{"formula": "Ag", "sg": "Im-3m", "case": "at 2.5 GPa", "xc": "r2SCAN-L", "DOS within ~0.2 eV of EF [states/eV per atom]": 0.279, "average electron speed at the Fermi level [10⁵ m/s]": 13.99}
{"formula": "Ga2Al2N3As", "sg": "P3m1", "case": "+3% biaxial strain in the (0001) plane", "xc": "rMS-RPBEl", "DOS within ~0.2 eV of EF [states/eV per atom]": 0.083, "energy difference ΔE with respect to the unstrained lattice [meV per atom]": 16.64, "mean in-plane normal stress in the tension-positive convention [GPa]": 5.885}
{"formula": "PtTe", "sg": "R-3m", "xc": "r2SCAN+SOC", "DOS within ~0.2 eV of EF [states/eV per atom]": 0.445, "average electron speed at the Fermi level [10⁵ m/s]": 7.807}
{"formula": "V2CrGaO6", "sg": "R3", "xc": "DFT-LDA", "DOS within ~0.2 eV of EF [states/eV per atom]": 0.519, "spin polarisation in the vicinity of the Fermi level [%]": 99.97, "largest atomic spin magnetic moment [μ_B]": 2.139}
{"formula": "rock-salt ZrN", "sg": "Fm-3m", "xc": "optPBE-vdW", "DOS within ~0.2 eV of EF [states/eV per atom]": 0.344, "average electron speed at the Fermi level [10⁵ m/s]": 9.918}
{"formula": "RbCu4S3", "sg": "P4/mmm", "xc": "revTPSS", "remark": "doubtful: the average over energy may be far from the value at the Fermi level itself, and can even change the other way", "DOS within ~0.2 eV of EF [states/eV per atom]": 0.533}
{"formula": "TiRuCoP2", "sg": "I-4m2", "case": "on the lattice of ScRuCoP2", "xc": "DFT (PBEsol)", "DOS within ~0.2 eV of EF [states/eV per atom]": 0.627, "ħω_p (directional average) [eV]": 3.915, "unscreened plasma energy in the basal plane [eV]": 3.367, "Drude plasma frequency for light polarized along c [eV]": 4.827, "ρ0λ averaged over transport directions [10⁻¹⁶ Ω m²]": 12.53, "resistivity–mean free path product in the basal plane [10⁻¹⁶ Ω m²]": 15.77}
{"formula": "InAu2Sb", "sg": "P4/mmm", "case": "(1 1 0)-oriented surface, 11.2 Å film", "xc": "MS-B86bl", "DOS within ~0.2 eV of EF [states/eV per atom]": 0.406}